tetragonal Ga2AlAs3 (I-4m2), in the Ga2AlP3 lattice by HSE06@PBE -> theoretical smallest direct gap 2.122 eV
monoclinic Mo2O5 (C2/c) by r²SCAN+U -> maximum local magnetic moment 0.44 μ_B, volume magnetization μ_0M 0.00 T, magnetic energy difference ΔE = E_other − E_FM (lowest-energy other order) -9 meV per magnetic atom
tetragonal Mg2Ir5BeB2 (P4/mbm) by a learned potential, Reuss's bound at 300 K, on a structure that the potential relaxed and DFT didn't -> bulk modulus in the Reuss approximation at room temperature computed with a machine-learned force field 230.2 GPa
AuAg2Sn (P-6m2) by DFT (r2SCAN) -> formation enthalpy 0.11 eV/atom
Heusler ZrNi2In (Fm-3m) by MS2 -> near-Fermi-level density of states (DOS, window half-width ≈ 0.2 eV) 0.783 states/eV per atom, average v_F 3.467 10⁵ m/s
rhombohedral Na3Cu3P2 (R-3m) by DFT (PBEsol) -> V/N 18.1 Å3/atom
α-ThSi2-type LaSi2 by PW91 -> near-Fermi-level density of states (DOS, window half-width ≈ 0.2 eV) 0.514 states/eV per atom
tetragonal SrCaCuH6 (P4/nmm) by DFT (PBEsol) -> ρ_calc 3.59 g/cm³, Fermi-level density of states 0.29 per eV per atom
tetragonal PtBe2 (I4/mmm) by DFT (r2SCAN) -> ρ_calc 11.33 g/cm³, energy relative to competing phases 121 meV atom⁻¹, energy of cohesion 4.96 eV/atom, Fermi-level density of states 0.42 per eV per atom
rhombohedral Cs3AgS2 (R-3c) by r²SCAN+rVV10 -> ρ_calc 3.99 g/cm³, energy relative to competing phases -21 meV atom⁻¹, energy of cohesion 3.01 eV/atom
Ba2YbTaO6 (Fm-3m) by DFT (PBE) -> maximum local magnetic moment 0.81 μ_B, volume magnetization μ_0M 0.08 T, absolute spin polarisation at the Fermi level 100 %, magnetic energy difference ΔE = E_other − E_FM (lowest-energy other order) 149 meV per magnetic atom
orthorhombic Li2BeF4 (Cmcm) by r²SCAN+rVV10 -> total magnetic moment per atom 0.00 μB/atom
SbIO2F4 (P-1) by r²SCAN+D4 -> V/N 16.1 Å3/atom
orthorhombic Ag2SiO3 (Cmcm) by DFT (PBEsol) -> hole effective mass m_h* harmonically averaged over directions 1.117 m_e, Voigt–Reuss–Hill shear modulus 22.85 GPa, Young's modulus (Voigt–Reuss–Hill average) 62.04 GPa, Poisson's ratio (Voigt–Reuss–Hill average) 0.357, v_L (polycrystal) 4.258 km s⁻¹
hexagonal HfNbB4 (P6/mmm) by r²SCAN, from the optical spectrum -> conduction-electron plasma energy 7.01 eV
triclinic BeAl2TiO6 (P-1) by DFT (r2SCAN) -> shear modulus 128.8 GPa, Young's modulus of elasticity 322 GPa